First-principles data

compound & space group & method & L* (CIELAB colour) & a* & CIE 1976 b* coordinate & chroma C* \\
\hline
ZrTa4S8 & P63/mmc & r2SCAN meta-GGA & 67 & -2 & 3 & 4 \\
AlCaRhSi$_{2}$ & I$\bar{4}$m2, No. 119 & r2SCAN meta-GGA & 75 & 2 & 4 & 4 \\
GaLa$_{2}$OY & P4/mmm, No. 123 & r2SCAN meta-GGA & 80 & 4 & 4 & 5 \\
CeIn$_{2}$Ru & Cmcm, No. 63 & r2SCAN meta-GGA & 76 & 1 & 4 & 4 \\
C$_{3}$GaTi$_{2}$Zr$_{2}$ & P6$_{3}$/mmc, No. 194 & r2SCAN meta-GGA & 74 & 2 & 4 & 4 \\
Ga$_{3}$NiZr$_{4}$ & Pmm2, No. 25 & r2SCAN meta-GGA & 73 & 1 & 3 & 3 \\
CuHoPb & P6$_{3}$mc, No. 186 & r2SCAN meta-GGA & 80 & 0.00 & 7 & 7 \\
TiIr4Zn2Ga & P4/mmm & r2SCAN meta-GGA & 75 & -1 & -4 & 5 \\